Computed values

r2SCAN predicts that Ca$_{3}$NiPd$_{8}$ (space group R$\bar{3}$m) has a D(E$_{F}$) of 0.44 per eV per atom.
r2SCAN predicts that LaIr$_{2}$Ge$_{2}$ (space group I4/mmm) has a D(E$_{F}$) of 0.31 per eV per atom.